DFT results

Calculations on Ba$_4$Ag (Pm$\bar{3}$m, no. 221) with r2SCAN+D3(BJ)-ATM yield a unit cell volume of 290.1 Å³ and a number of atoms in the cell of 5.
Calculations on ZnFeVO$_5$ (C2/c, no. 15) with r2SCAN+U yield a volume of the conventional unit cell (32 atoms) of 388.5 Å³.
Calculations on WS$_3$ (P4/ncc, no. 130) with PBE+D3(BJ) yield a cell volume V of 374.6 Å³ and a number of formula units Z of 4.
Calculations on DyTlSe$_2$ (R$\bar{3}$m, no. 166) with PBEsol yield a unit cell volume (hexagonal axes, Z = 3) of 332.0 Å³.